Simulation summary

With BEEF-vdW, we obtain for a neutral Cu-on-Ag antisite (site 2 of 2) in tetragonal Ag3Au12Cu (space group P4/mmm) (supercell size: 32 atoms, reference: pure elements) (remark: doubtful: it includes the strain energy of another functional's geometry) an E_form of -0.07 eV.
Calculations on O on S's site in Sr2CuGaO3S (space group P4/nmm) with r2SCAN with HSE06 band edges yield a ZPL (h⁺ capture at q = -2) of 1.32 eV, a reorganization energy for hole capture by the q = -2 defect of 0.51 eV, an average vibrational quantum for hole capture by a center of charge -2 of 37 meV, a classical NMP hole-capture barrier (initial charge state -2) of 0.32 eV, a free-to-bound emission peak (radiative hole capture, initial q = -2) of 0.81 eV and a PL FWHM (300 K, hole capture, initial charge -2) of 0.41 eV.
Calculations on monoclinic AsHO5Te (space group P2_1/c) with r2SCAN+rVV10 yield a F_vib(50 K) of 99 meV atom⁻¹, a F_vib(100 K) of 97 meV atom⁻¹, a F_vib(200 K) of 88 meV atom⁻¹, a F_vib(298 K) of 72 meV atom⁻¹ and a F_vib(1000 K) of -167 meV atom⁻¹.
With r2SCAN+rVV10 shifted to the HSE06 gap, we obtain for triclinic C16H16CuN2O10 (space group P-1) a static refractive index n(0) of 1.83, a high-frequency dielectric constant ε_∞ of 3.36, a refractive index at 589 nm of 1.92, a long-wavelength birefringence of 0.651, an optical anisotropy Δn (589 nm) of 0.790 and an Abbe number of 12.
Calculations on monoclinic C5La4Ru3 (space group C2/m) with DFT-r2SCAN yield a density of states at the Fermi level of 0.44 per eV per atom.
Calculations on rhombohedral Cl6KNa2Tl (space group R3) with r2SCAN+rVV10 yield a formation energy from the elements of -1.69 eV atom⁻¹.
Calculations on a neutral missing H atom in orthorhombic Zn(OH)2 (zinc hydroxide) (space group P2_12_12_1) (lattice site 4a (0.03 0.14 0.84), μ_H at the H-rich limit) with DFT-r2SCAN yield a formation energy before geometry optimization of 3.03 eV and a total moment difference (final − initial) of 1 Bohr magnetons.
Calculations on trigonal IIrO6Rb (space group P312) with DFT-r2SCAN yield a valence-band hole effective mass within the ab plane of 2.6 m_0 and a hole effective mass along the c axis of 16 m_0.
Calculations on orthorhombic O11P2W2 (space group Pnma) with DFT-r2SCAN yield a ⟨q_Bader⟩(W) of 3.18 e, a ⟨q_Bader⟩(P) of 3.92 e and a ⟨q_Bader⟩(O) of -1.29 e.
With SevenNet-0 (machine-learned potential), we obtain for orthorhombic Ag2Mo (space group Immm) a formation energy from the elements of 0.51 eV atom⁻¹.
With DFT-r2SCAN, we obtain for TiPdCuAl (space group F-43m) an occupation n_3d per Ti atom of 2.9, a Ti 3d-band center vs. E_F (occupied states) of -2.09 eV, an occupation n_4d per Pd atom of 9.2, a Pd 4d-band center vs. E_F (occupied states) of -4.11 eV, an occupation n_3d per Cu atom of 9.7 and a Cu 3d-band center vs. E_F (occupied states) of -3.42 eV.
Calculations on As at the Se position (site 4 of 5) in trigonal Pt3Se10Zr2 (space group P-3m1) (1 out of 30) with r2SCAN+D3(BJ) yield a DOS near E_F (about ±0.4 eV) of 0.144 states/eV per atom.
With r2SCAN and r2SCAN+rVV10, we obtain for monoclinic TbAg(C2O4)(SO4)·H2O (space group C2/m) (remark: has imaginary modes) a high-frequency dielectric constant ε_∞ of 2.86, an optical refractive index of 1.69, an optical anisotropy Δn of 0.076, a below-gap reflectance of 0.066, an optical polarizability of 17.2 Å³ per formula unit and a maximum polar-mode LO frequency ω_LO of 3749 cm⁻¹.
With r2SCAN+rVV10, we obtain for amorphous Hf0.5Al0.26Zr0.15La0.09O1.09N0.49 (remark: a learned potential made the glass) a glass-limit thermal conductivity at 300 K from Cahill's formula of 0.98 W/m-K, a κ_min (Cahill-Pohl, high-T limit) of 1.1 W/m-K, a v_L of 5.22 km s⁻¹ and a shear sound velocity of 2.79 km s⁻¹.
With r2SCAN+rVV10 with HSE06 band edges, we obtain for O vacancy in CdCON2H4Cl2 (space group P-1) (remark: further charges may be stable) a charge-state transition level (2+/0) referenced to the VBM of 1.43 eV and a charge-state transition level (2+/0) under the CBM of 3.82 eV.
Calculations on WTe2(001)/SrH2(100) with r2SCAN+rVV10 yield a minimum distance across the interface d_min of 3.00 angstrom and an interfacial dipole shift of -0.115 eV.
Calculations on orthorhombic Cd3Se2Te (space group Fdd2) with r2SCAN+rVV10 yield an atomic volume of 30.3 Å³ per atom.
With PET-OMat-S (machine-learned potential), we obtain for tetragonal Al2CoCuRu (space group P4mm) (SL with (m, n) = (1, 1)) an atomic volume of 12.6 Å³ per atom.
With DFT-r2SCAN, we obtain for tetragonal BaIn3Mg (space group I4mm) a cell length a of 4.863 angstrom, a c-axis lattice parameter of 12.54 angstrom, a mass per unit volume of 5.666 g/cm³ and a mean NN distance of 3.058 angstrom.
With DFT-r2SCAN, we obtain for tetragonal InRh2Sc (space group P4/mmm) an absorption cross section per particle volume (C_abs/V) for a small sphere immersed in water, 400 to 700 nm of 15 μm²/μm³ and an absorption cross section per particle volume (C_abs/V) for a small sphere immersed in water, 700 to 1350 nm of 4.4 μm²/μm³.
With DFT-r2SCAN, we obtain for monoclinic Al7Mn5Zr (space group Cm) an EFG V_zz (Zr) of 2.07 ×10²¹ V/m², a η_Q(Zr) of 0.62, an abs(C_Q) for Zr of 8.82 MHz and a highest Zr NQR frequency of 2.49 MHz.
With DFT-r2SCAN, we obtain for tetragonal ordered LaNi2Sb1.5As0.5 (space group P-4m2) a Fermi-level DOS including spin-orbit effects of 0.38 per eV per atom.
Calculations on cubic AlCl6NaRb2 (space group Fm-3m) with DFT-PBEsol yield an atomic volume of 25.4 Å³ per atom.
Calculations on trigonal CaO3Sr2 (space group P-3m1) with G0W0+BSE yield an index of refraction at 589 nm (excitons included) of 1.958.